## Sr3Zn4Si2 (C2/m)
r2SCAN meta-GGA results
formation energy per atom: -0.4 eV atom⁻¹

## Sc2Se2S (C2/m), at 300 K
r2SCAN meta-GGA results
50% thermal conductivity accumulation frequency: 56 cm^-1
90% thermal conductivity accumulation frequency: 146 cm^-1

## AgPdInO4 (Imma)
r2SCAN meta-GGA results
theoretical band gap: 0.4 eV

## Ba2Ir3PdSb4 (P-4m2)
r2SCAN meta-GGA results
unscreened Drude plasma frequency ħω_p: 3.67 eV
minimum unscreened plasma energy over polarizations: 2.36 eV
lowest plasmon energy: 12.86 eV
localised surface plasmon Q factor (−ε_1/ε_2) for 633 nm light: 0.29
solar energy absorption of an opaque layer: 45 %
fraction of daylight transmitted by a 10-nm-thick film: 46 %

## Ni2Co(PO4)2 (P21), at 600 K
r2SCAN+U results
lattice thermal conductivity: 3.1 W/(m K)
isotope-pure lattice thermal conductivity (LTC): 3.1 W/(m K)
polycrystalline lattice thermal conductivity (100 nm grain size): 2.6 W/(m K)
phononic thermal diffusivity: 0.93 mm²/s
C_V: 3.34 MJ/(m³ K)
heat-capacity-weighted anharmonic linewidth (% of frequency): 3.7

## KNaSi2O5 (P21/c)
r2SCAN meta-GGA results
rms vibrational amplitude of potassium along a single axis at T = 0 K: 0.064 Å
rms vibrational amplitude of sodium along a single axis at T = 0 K: 0.064 Å
rms vibrational amplitude of silicon along a single axis at T = 0 K: 0.043 Å
rms vibrational amplitude of oxygen along a single axis at T = 0 K: 0.061 Å

## 2H-TaSe2
r2SCAN+rVV10 results
K_0: 46 GPa
measured: TaSe2 (phase not stated): bulk modulus 44 GPa

## Hf2Ru3In (P4/mmm)
r2SCAN meta-GGA results
DOS at E_F with SOC: 0.36 per eV per atom

## Ti7VN8 (Fm-3m)
r2SCAN meta-GGA results
principal component of the electric field gradient at the vanadium site: 0.00 ×10²¹ V/m²

## NH4AlBr4 (I41/a)
r2SCAN+rVV10 results
formation energy per atom: -0.9 eV atom⁻¹

## AgGaSiSe4 (I-4)
r2SCAN+rVV10 results
formation energy per atom: -0.5 eV atom⁻¹

## B2 RhAl (Pm-3m), Re-on-Al substitution (Re_Al), 1 in 16
r2SCAN+D3(BJ)-ATM results
ΔE_sub: 4.6 eV